DFT results

[r2SCAN + SOC] delafossite silver indium oxide, conduction electrons (remark: The undoped crystal's own electrons and holes change the coefficient by 10 μV/K or more up to 10¹⁹ per cm³ at 900 K, and the second set's often at heavier doping and lower temperature too. Those values hang on the gap, and on giving electrons and holes the same relaxation time. r2SCAN usually makes a gap too narrow. HSE06 gives these bands a gap of 1.61 eV): maximum S²σ/τ at 300 K = 2.4 ×10¹⁰ W/(m K² s), maximum S²σ/τ at 600 K = 6.6 ×10¹⁰ W/(m K² s), maximum S²σ/τ at 900 K = 12 ×10¹⁰ W/(m K² s)
[r2SCAN + SOC] black zinc diphosphide, conduction electrons (remark: The undoped crystal's own electrons and holes change the coefficient by 10 μV/K or more up to 10¹⁸ per cm³ at 900 K, and the second set's often at heavier doping and lower temperature too. Those values hang on the gap, and on giving electrons and holes the same relaxation time. r2SCAN usually makes a gap too narrow. HSE06 gives these bands a gap of 1.45 eV): maximum S²σ/τ at 300 K = 17 ×10¹⁰ W/(m K² s), maximum S²σ/τ at 600 K = 37 ×10¹⁰ W/(m K² s), maximum S²σ/τ at 900 K = 52 ×10¹⁰ W/(m K² s)
[HSE06 + SOC] Sn4TeS3 (space group Pm), electrons: maximum power factor divided by relaxation time at 300 K with a Seebeck coefficient magnitude of at least 100 μV/K = 7.8 ×10¹⁰ W/(m K² s), maximum power factor divided by relaxation time at 600 K with a Seebeck coefficient magnitude of at least 100 μV/K = 30 ×10¹⁰ W/(m K² s)
[HSE06 + SOC] rhombohedral barium titanate, conduction electrons: maximum S²σ/τ at 300 K = 19 ×10¹⁰ W/(m K² s), maximum S²σ/τ at 600 K = 57 ×10¹⁰ W/(m K² s), maximum S²σ/τ at 900 K = 90 ×10¹⁰ W/(m K² s)
[r2SCAN + SOC] C6H4Ag2N4 (space group P2_1/c), holes: maximum S²σ/τ at 300 K = 7.1 ×10¹⁰ W/(m K² s), maximum S²σ/τ at 600 K = 16 ×10¹⁰ W/(m K² s), maximum S²σ/τ at 900 K = 22 ×10¹⁰ W/(m K² s)
[HSE06 + SOC] MgSb2Se4 (space group C2/m), holes: maximum power factor divided by relaxation time at 300 K with a Seebeck coefficient magnitude of at least 100 μV/K = 4.9 ×10¹⁰ W/(m K² s), maximum power factor divided by relaxation time at 600 K with a Seebeck coefficient magnitude of at least 100 μV/K = 17 ×10¹⁰ W/(m K² s)
[r2SCAN + SOC] Mg2Si2AsP3 (space group C2), conduction electrons: maximum S²σ/τ at 300 K = 5.2 ×10¹⁰ W/(m K² s), maximum S²σ/τ at 600 K = 19 ×10¹⁰ W/(m K² s), maximum S²σ/τ at 900 K = 38 ×10¹⁰ W/(m K² s)
[r2SCAN + SOC] InAlS2 (space group C2/c), conduction electrons (remark: The undoped crystal's own electrons and holes change the coefficient by 10 μV/K or more up to 10¹⁸ per cm³ at 900 K, and the second set's often at heavier doping and lower temperature too. Those values hang on the gap, and on giving electrons and holes the same relaxation time. r2SCAN usually makes a gap too narrow. HSE06 gives these bands a gap of 0.92 eV): maximum S²σ/τ at 300 K = 3.2 ×10¹⁰ W/(m K² s), maximum S²σ/τ at 600 K = 10 ×10¹⁰ W/(m K² s), maximum S²σ/τ at 900 K = 20 ×10¹⁰ W/(m K² s)
[r2SCAN + SOC] Sr2Cu2ZrS5 (space group C2/m), conduction electrons (remark: The undoped crystal's own electrons and holes change the coefficient by 10 μV/K or more up to 10¹⁹ per cm³ at 600 K and up to 10²⁰ at 900 K, and the second set's often at heavier doping and lower temperature too. Those values hang on the gap, and on giving electrons and holes the same relaxation time. r2SCAN usually makes a gap too narrow. HSE06 gives these bands a gap of 0.91 eV): maximum S²σ/τ at 300 K = 5.5 ×10¹⁰ W/(m K² s), maximum S²σ/τ at 600 K = 16 ×10¹⁰ W/(m K² s), maximum S²σ/τ at 900 K = 23 ×10¹⁰ W/(m K² s)
[r2SCAN + SOC] Ag2CdGeTeSe3 (space group Cm), holes (remark: The undoped crystal's own electrons and holes change the coefficient by 10 μV/K or more up to 10¹⁸ per cm³ at 300 K, up to 10¹⁹ at 600 K and up to 10²⁰ at 900 K, and the second set's often at heavier doping and lower temperature too. Those values, of which some even have their sign reversed, hang on the gap, and on giving electrons and holes the same relaxation time. r2SCAN usually makes a gap too narrow. HSE06 gives these bands a gap of 0.65 eV): maximum S²σ/τ at 300 K = 13 ×10¹⁰ W/(m K² s), maximum S²σ/τ at 600 K = 31 ×10¹⁰ W/(m K² s), maximum S²σ/τ at 900 K = 46 ×10¹⁰ W/(m K² s)
[r2SCAN + SOC] 2H-germanium, holes (remark: The undoped crystal's own electrons and holes change the coefficient by 10 μV/K or more up to 10¹⁹ per cm³ at 300 K, up to 10¹⁹ at 600 K and up to 10²⁰ at 900 K, and the second set's often at heavier doping and lower temperature too. Those values, of which some even have their sign reversed, hang on the gap, and on giving electrons and holes the same relaxation time. r2SCAN can close a real gap. HSE06 gives these bands a gap of 0.29 eV): maximum S²σ/τ at 300 K = 3.0 ×10¹⁰ W/(m K² s), maximum S²σ/τ at 600 K = 11 ×10¹⁰ W/(m K² s), maximum S²σ/τ at 900 K = 24 ×10¹⁰ W/(m K² s)
[r2SCAN + SOC] ZnAlON (space group Pca2_1), holes: maximum S²σ/τ at 300 K = 9.4 ×10¹⁰ W/(m K² s), maximum S²σ/τ at 600 K = 25 ×10¹⁰ W/(m K² s), maximum S²σ/τ at 900 K = 36 ×10¹⁰ W/(m K² s)
[HSE06 + SOC] iodyl fluoride (IO2F) (space group P2_12_12_1), holes: maximum S²σ/τ at 300 K = 11 ×10¹⁰ W/(m K² s), maximum S²σ/τ at 600 K = 23 ×10¹⁰ W/(m K² s), maximum S²σ/τ at 900 K = 30 ×10¹⁰ W/(m K² s)
[HSE06 + SOC] enargite-type copper thiophosphate, holes: maximum S²σ/τ at 300 K = 9.5 ×10¹⁰ W/(m K² s), maximum S²σ/τ at 600 K = 31 ×10¹⁰ W/(m K² s), maximum S²σ/τ at 900 K = 50 ×10¹⁰ W/(m K² s)
[HSE06 + SOC] CH3NH3AsO2·H2O (space group P2_1), holes: maximum S²σ/τ at 300 K = 5.4 ×10¹⁰ W/(m K² s), maximum S²σ/τ at 600 K = 9.5 ×10¹⁰ W/(m K² s), maximum S²σ/τ at 900 K = 12 ×10¹⁰ W/(m K² s)
[r2SCAN + SOC] Sn4Te3Se (space group Cmmm), holes (remark: The undoped crystal's own electrons and holes change the coefficient by 10 μV/K or more up to 10¹⁹ per cm³ at 300 K, up to 10¹⁹ at 600 K and up to 10²⁰ at 900 K, and the second set's often at heavier doping and lower temperature too. Those values, of which some even have their sign reversed, hang on the overlap, and on giving electrons and holes the same relaxation time. r2SCAN can close a real gap. HSE06 gives these bands no gap): maximum S²σ/τ at 300 K = 26 ×10¹⁰ W/(m K² s), maximum S²σ/τ at 600 K = 73 ×10¹⁰ W/(m K² s), maximum S²σ/τ at 900 K = 120 ×10¹⁰ W/(m K² s)
[r2SCAN + SOC] Sr3Al2P4 (space group C2/c), conduction electrons: maximum S²σ/τ at 300 K = 12 ×10¹⁰ W/(m K² s), maximum S²σ/τ at 600 K = 27 ×10¹⁰ W/(m K² s), maximum S²σ/τ at 900 K = 38 ×10¹⁰ W/(m K² s)
[r2SCAN + SOC] CdInSbSe (space group R3m), holes (remark: The undoped crystal's own electrons and holes change the coefficient by 10 μV/K or more up to 10¹⁸ per cm³ at 300 K, up to 10¹⁹ at 600 K and up to 10²⁰ at 900 K, and the second set's often at heavier doping and lower temperature too. Those values, of which some even have their sign reversed, hang on the gap, and on giving electrons and holes the same relaxation time. r2SCAN usually makes a gap too narrow. HSE06 gives these bands a gap of 0.18 eV): maximum power factor divided by relaxation time at 900 K with a Seebeck coefficient magnitude of at least 100 μV/K = 15 ×10¹⁰ W/(m K² s)
[r2SCAN + SOC] TmCuPb (space group P6_3mc), holes (remark: The undoped crystal's own electrons and holes change the coefficient by 10 μV/K or more up to 10²⁰ per cm³ at 300 K, up to 10²¹ at 600 K and up to 10²¹ at 900 K, and the second set's often at heavier doping and lower temperature too. Those values, of which some even have their sign reversed, hang on the overlap, and on giving electrons and holes the same relaxation time. r2SCAN can close a real gap. In the DFT code and without spin-orbit coupling, HSE06 gives these bands no gap): maximum S²σ/τ at 300 K = 0.091 ×10¹⁰ W/(m K² s), maximum S²σ/τ at 600 K = 0.10 ×10¹⁰ W/(m K² s), maximum S²σ/τ at 900 K = 0.12 ×10¹⁰ W/(m K² s)
[HSE06 + SOC] double perovskite Sr2LuNbO6, conduction electrons: maximum S²σ/τ at 300 K = 24 ×10¹⁰ W/(m K² s), maximum S²σ/τ at 600 K = 54 ×10¹⁰ W/(m K² s), maximum S²σ/τ at 900 K = 76 ×10¹⁰ W/(m K² s)
[r2SCAN + SOC] Sr3GaP3 (space group Cmce), holes (remark: The undoped crystal's own electrons and holes change the coefficient by 10 μV/K or more up to 10¹⁸ per cm³ at 900 K, and the second set's often at heavier doping and lower temperature too. Those values hang on the gap, and on giving electrons and holes the same relaxation time. r2SCAN usually makes a gap too narrow. HSE06 gives these bands a gap of 1.37 eV): maximum S²σ/τ at 300 K = 7.7 ×10¹⁰ W/(m K² s), maximum S²σ/τ at 600 K = 20 ×10¹⁰ W/(m K² s), maximum S²σ/τ at 900 K = 29 ×10¹⁰ W/(m K² s)
[DFT-HSE06] neodymium oxyselenide (Nd2O2Se) (space group P-3m1), holes: maximum S²σ/τ at 300 K = 13 ×10¹⁰ W/(m K² s), maximum S²σ/τ at 600 K = 30 ×10¹⁰ W/(m K² s), maximum S²σ/τ at 900 K = 44 ×10¹⁰ W/(m K² s)
[DFT-HSE06] PrAgPb (space group P6_3mc), conduction electrons: maximum S²σ/τ at 300 K = 3.0 ×10¹⁰ W/(m K² s), maximum S²σ/τ at 600 K = 9.4 ×10¹⁰ W/(m K² s), maximum S²σ/τ at 900 K = 15 ×10¹⁰ W/(m K² s)
[r2SCAN + SOC] Sr3O(CO4) (space group I4/mcm), conduction electrons: maximum S²σ/τ at 300 K = 27 ×10¹⁰ W/(m K² s), maximum S²σ/τ at 600 K = 45 ×10¹⁰ W/(m K² s), maximum S²σ/τ at 900 K = 50 ×10¹⁰ W/(m K² s)
[r2SCAN + SOC] ScSe2 (space group C2/m), holes (remark: The undoped crystal's own electrons and holes change the coefficient by 10 μV/K or more up to 10¹⁹ per cm³ at 600 K and up to 10¹⁹ at 900 K, and the second set's often at heavier doping and lower temperature too. Those values hang on the gap, and on giving electrons and holes the same relaxation time. r2SCAN usually makes a gap too narrow. HSE06 gives these bands a gap of 0.87 eV): maximum power factor divided by relaxation time at 600 K with a Seebeck coefficient magnitude of at least 100 μV/K = 17 ×10¹⁰ W/(m K² s)
[r2SCAN + SOC] Cu2CdSiSe2S2 (space group C2), conduction electrons: maximum S²σ/τ at 300 K = 1.6 ×10¹⁰ W/(m K² s), maximum S²σ/τ at 600 K = 4.3 ×10¹⁰ W/(m K² s), maximum S²σ/τ at 900 K = 12 ×10¹⁰ W/(m K² s)
[HSE06 + SOC] Y2BeO4 (space group Pnma), holes: maximum S²σ/τ at 300 K = 7.5 ×10¹⁰ W/(m K² s), maximum S²σ/τ at 900 K = 20 ×10¹⁰ W/(m K² s)
[HSE06 + SOC] BaPd2P4 (space group I4/mmm), holes: maximum S²σ/τ at 300 K = 8.6 ×10¹⁰ W/(m K² s), maximum S²σ/τ at 600 K = 22 ×10¹⁰ W/(m K² s), maximum S²σ/τ at 900 K = 32 ×10¹⁰ W/(m K² s)
[r2SCAN + SOC] CuCoPtS4 (space group Imma), holes (remark: The undoped crystal's own electrons and holes change the coefficient by 10 μV/K or more up to 10¹⁹ per cm³ at 600 K and up to 10²⁰ at 900 K, and the second set's often at heavier doping and lower temperature too. Those values, of which some even have their sign reversed, hang on the gap, and on giving electrons and holes the same relaxation time. r2SCAN usually makes a gap too narrow. HSE06 gives these bands a gap of 1.16 eV): maximum S²σ/τ at 300 K = 17 ×10¹⁰ W/(m K² s), maximum S²σ/τ at 600 K = 42 ×10¹⁰ W/(m K² s), maximum S²σ/τ at 900 K = 53 ×10¹⁰ W/(m K² s)
[r2SCAN + SOC] Ba2Cd2As3 (space group C2/m), conduction electrons (remark: The undoped crystal's own electrons and holes change the coefficient by 10 μV/K or more up to 10¹⁹ per cm³ at 600 K and up to 10¹⁹ at 900 K, and the second set's often at heavier doping and lower temperature too. Those values hang on the gap, and on giving electrons and holes the same relaxation time. r2SCAN usually makes a gap too narrow. HSE06 gives these bands a gap of 0.65 eV): maximum S²σ/τ at 300 K = 5.2 ×10¹⁰ W/(m K² s), maximum S²σ/τ at 600 K = 11 ×10¹⁰ W/(m K² s), maximum S²σ/τ at 900 K = 15 ×10¹⁰ W/(m K² s)
[HSE06 + SOC] BiGeTe3 (space group P-31m), conduction electrons: maximum power factor divided by relaxation time at 300 K with a Seebeck coefficient magnitude of at least 100 μV/K = 1.1 ×10¹⁰ W/(m K² s), maximum power factor divided by relaxation time at 600 K with a Seebeck coefficient magnitude of at least 100 μV/K = 8.3 ×10¹⁰ W/(m K² s), maximum power factor divided by relaxation time at 900 K with a Seebeck coefficient magnitude of at least 100 μV/K = 26 ×10¹⁰ W/(m K² s)
[r2SCAN + SOC] thallium(I) orthovanadate (Tl3VO4) (space group Imm2), holes: maximum power factor divided by relaxation time at 300 K with a Seebeck coefficient magnitude of at least 100 μV/K = 9.3 ×10¹⁰ W/(m K² s)